DFT-r2SCAN gives Mn6TeO12 in R-3 a total spin moment of 0.00 μB per formula unit.
DFT-r2SCAN predicts that cubic Co11Si5 in Pm-3m (remark: another spin order may be lower) has a total magnetic moment per formula unit of 13.76 μB.
mBEEF predicts that IrCo in Fddd (remark: another spin order may be lower) has a total spin moment of 1.72 μB/formula unit.
DFT-HSE06 gives rhombohedral rhodium(III) sulfate in R-3 a M_tot of 0.00 μB per formula unit.
r²SCAN+rVV10 gives monoclinic PtIF in Pc a magnetic moment per formula unit of 0.00 μB.
DFT-r2SCAN predicts that orthorhombic Ca2Pt2Ge in Fdd2 has a total spin moment of 0.00 μB/formula unit.
DFT-PBE predicts that rhombohedral CoCu in R-3m (remark: other calculations of this phase find no net moment) has a magnetic moment of 1.58 μB per formula unit.
DFT-r2SCAN predicts that tetragonal Eu3Cu2P2N in I4/mmm (remark: the magnetic order is undecided) has a net moment per formula unit of 20.14 μB.
DFT-r2SCAN predicts that tetragonal Hf4CoAg in P4/mmm (remark: the magnetic order is undecided) has a net magnetic moment of 0.00 μB per formula unit.
AM05 predicts that iseite (Mn2Mo3O8) has a magnetic moment of 0.00 μB per formula unit.
DFT-r2SCAN gives CrB-type ThIr a magnetic moment of 0.00 μB per formula unit.
r²SCAN+rVV10 predicts that rhombohedral SnSb2Te4 in R3m has a magnetic moment per formula unit of 0.00 μB.
WC gives orthorhombic MnFe2Pt2Ni7 in Pmmm (remark: another spin order may be lower) a magnetic moment per formula unit of 14.43 μB.
DFT-r2SCAN predicts that monoclinic LaTiSbO6 in P2/c has a total spin moment of 0.00 μB per formula unit.
SCAN predicts that Lu2TiNbO7 in Cm (remark: another spin order may be lower) has a net moment per formula unit of 1.00 μB.
r²SCAN+rVV10 gives monoclinic Sb4TeSe5 in P2_1/c a total magnetic moment per formula unit of 0.00 μB.